Calculated properties

HSE06 predicts that the Zr_Ga–S_O center in β-Ga2O3 (remark: shallow levels aren't counted) has a min. stable charge state of 1 e.